Computed values

Cu2MoO4 [Fddd], interstitial H by DD-RSH-CAM => transition level above valence band (+1/0) 1.31 eV, transition level below conduction band (+1/0) 2.23 eV, transition level above valence band (0/-1) 2.66 eV, transition level below conduction band (0/-1) 0.89 eV